Computed values

Within DFT (r2SCAN), CuIrCa2N in P4/mmm is found to have an ε_2 at 3 eV excluding the intraband (Drude) term of 7.0 and an ε_2 at 5 eV excluding the intraband (Drude) term of 3.1.
Within r²SCAN+rVV10, Tl2NbBr4F2 in I4/mmm is found to have a density-of-states mass of conduction electrons of 7.5 mₑ, an effective density of states for electrons at room temperature of 5.1e+20 per cm³, a spacing of the two lowest conduction bands in the spin channel of the CBM of 0.00 eV, an effective hole mass of 1.9 mₑ, a hole DOS effective mass of 2.0 mₑ and a VB effective density of states at room temperature of 7e+19 per cm³.
SnHg2Cs3Br9 in P-3m1 was studied in r²SCAN+rVV10, where its interband transition threshold equals 0.88 eV, its solar absorptivity of the opaque material equals 76 %, its daylight transmission at 10 nm thickness equals 87 %, its spectral width of the indefinite-permittivity range equals 0.00 eV and its interband ε_2 averaged over 800–2500 nm equals 6.0.
Within r²SCAN with HSE06 band edges, the point defect H_i in lithium hexathiohypodiphosphate (Li4P2S6) in P-3m1 (growth conditions most conducive to defect formation) (remark: further charges may be stable) is found to have a ΔH_f (E_F = E_VBM + E_g/2) of 1.64 eV.
GaCo8Sc3 in R3m was studied in DFT (r2SCAN), where its EFG tensor eigenvalue V_zz for Ga equals -0.46 ×10²¹ V/m², its EFG asymmetry parameter η at the Ga site equals 0.00, its Ga quadrupolar coupling magnitude equals 1.91 MHz and its highest NQR transition frequency for Ga equals 0.957 MHz.
Within r²SCAN + SOC, negative charge carriers (e⁻) in ZrCu2Ba2S5 in C2/m (remark: The undoped crystal's own electrons and holes change the coefficient by 10 μV/K or more up to 10¹⁹ per cm³ at 600 K and up to 10²⁰ at 900 K, and the second set's often at heavier doping and lower temperature too. Those values hang on the gap, and on giving electrons and holes the same relaxation time. r2SCAN usually makes a gap too narrow. HSE06 gives these bands a gap of 0.95 eV) is found to have a largest ratio of power factor to scattering time at room temperature of 6.1 ×10¹⁰ W/(m K² s), a largest ratio of power factor to scattering time at 600 K of 16 ×10¹⁰ W/(m K² s) and a largest ratio of power factor to scattering time at 900 K of 23 ×10¹⁰ W/(m K² s).
Within DFT (r2SCAN), SnIrO4 in P21/c is found to have an average volume per atom of 11 Å^3/atom.
Within DFT (PBEsol), Ti2N2S in I4/mmm is found to have a C44 of 17.73 GPa, a Poisson's ratio from the Hill-averaged bulk and shear moduli of 0.383, a polycrystalline longitudinal sound velocity of 7.863 km/s, an aggregate shear-wave velocity V_S of 3.429 km/s and a θ_D^el of 453.8 K.